DFT results

We ran r2SCAN+SOC on p-type transport in 6H-perovskite Ba3ZnSb2O9 and found that its 300 K Seebeck coefficient when doped to 1e+18 carriers per cubic centimeter is 711 uV/K, its 300 K Seebeck coefficient when doped to 1e+19 carriers per cubic centimeter is 513 uV/K, its 300 K Seebeck coefficient when doped to 1e+20 carriers per cubic centimeter is 322 uV/K and its 300 K Seebeck coefficient when doped to 1e+21 carriers per cubic centimeter is 145 uV/K.

We ran DFT-r2SCAN on hexagonal Cu10Sn3 [P63/m, hexagonal] and found that its minimum Cu–Cu interatomic distance is 2.54 angstrom and its shortest Cu–Sn bond length is 2.64 angstrom.

When LiC12 [P6/mmm] is calculated with r2SCAN+rVV10, the electronic DOS at the Fermi energy is 0.13 per eV per atom.

We ran DFT-r2SCAN on tetragonal Mn2CoSi [I4/mmm, tetragonal] and found that its K_0 is 164 GPa.

When orthorhombic CrAsO4 [Cmmm, orthorhombic] is calculated with r2SCAN+U, the volume per atom is 10 Å³/atom.

When triclinic Cs2Fe2ZrMo6O24 [P-1, triclinic] is calculated with HSE06, on the structure from r2SCAN+U, of the electrons alone, at long wavelengths, the birefringence Δn is 0.015 and the refr. index is 1.831.

When orthorhombic perovskite LaInO3 (absolute temperature 600 K) is calculated with DFT-r2SCAN, the frequency below which phonons contribute 50% of κ_L is 55 cm⁻¹ and the frequency below which phonons contribute 90% of κ_L is 266 cm⁻¹.

We ran r2SCAN+U on maricite-type AgMnVO4 and found that its c_v at 298 K is 0.497 kJ/(kg K).

We ran r2SCAN+U+rVV10 on tetragonal TiGeO3 [I4/m, tetragonal] and found that its formation energy from the elements is -2.4 eV/atom.

When orthorhombic SrSiN2 [Cmce, orthorhombic] is calculated with DFT-r2SCAN, the formation energy from the elements is -1.4 eV/atom.

When orthorhombic BaRh5As2 [Immm, orthorhombic] is calculated with DFT-r2SCAN, the hyperbolic spectral bandwidth Δ(ħω) is 0.00 eV and the mean interband ε″ (800–2500 nm) is 41.

When orthorhombic Mg8Au2Ga3 [Cmmm, orthorhombic] is calculated with DFT-r2SCAN, the bare intraband plasma frequency ħω_p is 4.94 eV, the lowest principal unscreened plasma frequency is 4.43 eV, the position of the lowest plasmon resonance is 11.35 eV, the plasmonic quality factor −ε_1/ε_2 at 633 nm is 1.2, the solar absorptance at zero transmittance is 24 % and the VLT (10 nm film) is 25 %.

We ran DFT-HSE06 on tetragonal Ag2CdSiTe4 [I-4, tetragonal] (carriers: holes) and found that its HSE06 hole effective mass along the lightest direction is 0.50 m_e, its maximum effective mass of holes over all directions with the HSE06 hybrid functional is 0.59 m_e, its assured hole DOS mass m_dh calculated with the HSE06 hybrid functional is 0.68 m_e, its N_v*K* for holes (HSE06) is 1.3, its assured HSE06 complexity factor for holes is 1.3 and its minimum vertical separation between the two highest valence bands near the VBM (HSE06) is 0.01 eV.

When hexagonal perovskite Ba3NiIr2O9 is calculated with r2SCAN+U, the phonon band center is 283 cm⁻¹, the Debye temperature from the mean lattice vibrational frequency is 542 K, the largest gap in the phonon spectrum is 82 cm⁻¹, the ZPVE is 52.6 meV per atom and the c_v at 298 K is 0.311 kJ/(kg K).

We ran PET-OMat-S (machine-learned potential) on orthorhombic FeTeSe [Pmn21, orthorhombic] and found that its lowest zone-centre optic mode frequency (negative when imaginary) is 113.7 cm⁻¹, its orientation-averaged phonon thermal conductivity at 300 K is 17.40 W/m·K and its κ_l,avg (300 K, no isotope scattering) is 18.99 W/m·K.

We ran DFT-HSE06 on trigonal Ni2CuAl3 [P-3m1, trigonal] (cell parameters taken from Pd2CuAl3) and found that its lowest zone-centre optic mode frequency (negative when imaginary) is 70.90 cm⁻¹.